First-principles data

hexagonal intermetallic NbAu2 in No. 191, +3% equibiaxial strain in (0001) | PBEsol+DMFT | coefficient of the T-linear term in the electronic heat capacity 2.247 mJ/(mol K²)
antiperovskite Ti3TlN | PBEsol+DMFT | coefficient of the T-linear term in the electronic heat capacity 11.490 mJ/(mol K²)